First-principles data

HSEsol predicts that AlCdSiN₃ in P2₁ ((100) plane strained biaxially by -1.5%) (remark: without LO-TO splitting) has a highest-frequency Γ mode without LO–TO splitting of 947 cm^-1.
DFT (r2SCAN) gives GaAg₂SrSi in I4mm a bulk elastic modulus of 70 GPa.
DFT (r2SCAN) gives FeHfMgSc in P4mm an ε″ (interband, 0.5 eV) of 47, an ε″ (interband, 0.75 eV) of 61, an ε″ (interband, 1 eV) of 28, an ε″ (interband, 1.25 eV) of 20, an ε″ (interband, 1.5 eV) of 23 and an ε″ (interband, 2 eV) of 20.
DFT (r2SCAN) gives CmAlH₆ in R-3m an average volume per atom of 8.8 A^3/atom.
DFT (r2SCAN) predicts that Gd2CoSn4 in Amm2 has a product of resistivity and electron mean free path along the least favourable axis of 56.0 ×10⁻¹⁶ Ω m².
DFT (r2SCAN) gives GaNb₃CN in P-3m1 an average volume per atom of 13.2 A^3/atom.
DFT (r2SCAN) predicts that Ti2Fe2Ru2GaAl in P-4m2 has an average volume per atom of 13.4 A^3/atom.
DFT (r2SCAN) predicts that ZnAu₅Ag in P4/mmm has a first-neighbor distance r(Au–Zn) of 2.62 Å and a first-neighbor distance r(Ag–Au) of 2.88 Å.
r2SCAN shifted to the HSE06 gap gives ZnP2S6 in C2/c a direct absorption edge (α = 1 μm⁻¹) of 3.32 eV, a calculated absorption onset energy minus bandgap of 0.27 eV, a direct absorption edge (α = 10 μm⁻¹) of 3.68 eV, an α_direct at λ = 589 nm of 0.00 per μm and an ideal solar conversion efficiency of a 0.5 micron thick PV cell without phonon-assisted absorption of 2.2 %.
r2SCAN+rVV10 gives thallium gallium ditelluride (TlGaTe₂) in I4/mcm an average Bader volume per Tl atom of 28.5 Å³, an average Bader volume per Ga atom of 17.1 Å³ and an average Bader volume per Te atom of 38.4 Å³.
DFT (r2SCAN) gives Ti2Te3 in C2/m an average Bader volume per Ti atom of 11.8 Å³ and an average Bader volume per Te atom of 34.9 Å³.
DFT (r2SCAN) predicts that CaLaAg3 in Cmcm has an elastic modulus c44 of 15.7 GPa, an elastic modulus c55 of 19.8 GPa and an elastic modulus c66 of 13.3 GPa.
DFT (PBEsol) predicts that Zn₃HgCd₂S₆ in P3m1 has an elastic constant C13 of 47.17 GPa, an elastic constant C33 of 124.3 GPa, an elastic constant C44 of 19.96 GPa, a Voigt-Reuss-Hill Poisson ratio ν_VRH of 0.346, a longitudinal sound speed in the polycrystalline material of 4.374 km s⁻¹ and a transverse wave speed c_T in a polycrystalline solid of 2.123 km s⁻¹.
DFT (r2SCAN) gives CuZnSnO4 in Imma (at 600 K) an a-axis lattice thermal conductivity of 8.7 W/(m·K), a phonon thermal conductivity along b of 10 W/(m·K) and a lattice thermal conductivity along [001] of 6.6 W/(m·K).
SevenNet-0 (machine-learned potential) predicts that a Co-on-Ni substitution in NiFeZr₄ in I422 (1 out of 4) has an energy of substitution of 0.10 eV.
r2SCAN+rVV10 predicts that the hexagonal Hf₂S(0001)/cubic CaS(100) interface has a shortest nearest-neighbour distance across the interface of 2.74 Å and an interface dipole potential of 2.42 eV.